Crystal & Space group & System & Theory & Result & experiment \\
\hline
α-Zr & - & - & r²SCAN & phonon-limited basal-plane resistivity at room temperature 44.47 μΩ-cm; phonon-limited resistivity along the c axis at room temperature 37.92 μΩ-cm; dimensionless electron–phonon coupling λ_el-ph 0.529; average distance an electron travels between collisions at room temperature 3.930 nm & resistivity = 40 μΩ cm (hexagonal, 273 K), resistivity = 41 μΩ cm (293 K, soft), electron–phonon coupling constant = 0.41 (hcp) \\
Zr2RuN & P63/mmc & - & PET-MAD-S 1.6 (machine-learned potential) & lowest q = 0 optical phonon frequency ν_opt (minus sign if imaginary) 53.37 cm⁻¹ & - \\
FeCsO2 & Cc & - & r2SCAN+U+rVV10 & magnetization M 0.00 Bohr magnetons per atom & - \\
ZnSr2N2 & I4/mmm & +2.25% isotropic strain within the (001) plane & GGA-PBEsol & calculated E_gap 0.79 eV & - \\